Simulation summary

Crystal; Symmetry; Theory; Electronic specific heat coefficient γ calculated with r2SCAN [mJ/(mol K²)]
PrAgAs2; Pnma; r2SCAN with the coupling to phonons; 1.31